| Crystal | Symmetry | Method | Result |
|---|---|---|---|
| monoclinic K2CdGeSe3S | Cm, #8 | HSE06 | cell volume 442.5 Å³; number of formula units Z 2 |
| tetragonal CaHfN2 | I41/amd, #141 | PBEsol | cell volume (16 atoms) 202.8 Å³; volume per atom 12.67 Å³ |
| monoclinic Sr3Ta2O8 | C2/c, #15 | r2SCAN | cell volume (52 atoms) 795.6 Å³; volume per atom 15.30 Å³ |
| Ba2PbGeO6 | P21 | MACE-MPA-0 (machine-learned potential) | cell volume 387.5 Å³; number of formula units Z 2; volume per atom 19.38 Å³ |